hexagonal W2InC in P6_3/mmc
functional: r2SCAN
unit cell volume (8 atoms): 115.3 Å³
volume per atom: 14.41 Å³

monoclinic C3IN in P2_1/m
functional: LDA+SOC
unit cell volume: 190.0 Å³
number of formula units Z: 2

rhombohedral Na4CoGa3O8 in R-3m
functional: r2SCAN+rVV10
unit cell volume (hexagonal axes): 465.1 Å³
number of atoms in the cell: 48
volume per atom: 9.690 Å³

tetragonal LiPbP in P4/nmm
functional: mBEEF
unit cell volume: 121.5 Å³
number of atoms in the cell: 6

triclinic Sc8InGaAl2N12 in P-1
functional: MACE-MPA-0+D3(BJ) (machine-learned potential)
unit cell volume (24 atoms): 256.5 Å³
volume per atom: 10.69 Å³

orthorhombic Lu2Sc2InGa2N7 in Imm2
functional: r2SCAN
unit cell volume: 325.5 Å³
number of formula units Z: 2
volume per atom: 11.63 Å³

tetragonal Hf8Bi in I4/mmm
functional: r2SCAN
unit cell volume (Z = 2): 406.8 Å³

tetragonal NbAs in I4_1md
functional: PBEsol
unit cell volume (Z = 4): 137.2 Å³

orthorhombic CsSr2NpO5 in Immm
functional: r2SCAN
unit cell volume: 329.9 Å³
number of formula units Z: 2

SnSi3O8 in C2/m
functional: r2SCAN
unit cell volume: 210.7 Å³
number of formula units Z: 2

B3 AlAs
functional: r2SCAN
unit cell volume (Z = 4): 182.9 Å³

Ag8BC3 in Pm-3m
functional: mBEEF
unit cell volume (12 atoms): 175.5 Å³

monoclinic TiMoN in C2
functional: PBEsol
unit cell volume: 283.1 Å³
number of atoms in the cell: 24
volume per atom: 11.80 Å³

MnGaAl3 in Imma
functional: r2SCAN
unit cell volume: 315.0 Å³
number of formula units Z: 4

rhombohedral Dy2Co17B3 in R-3m
functional: PBE
unit cell volume (hexagonal axes): 782.8 Å³
number of atoms in the cell: 66

tetragonal Pd4Cd3Al in I4/mmm
functional: MACE-MPA-0 (machine-learned potential)
unit cell volume: 269.4 Å³
number of formula units Z: 2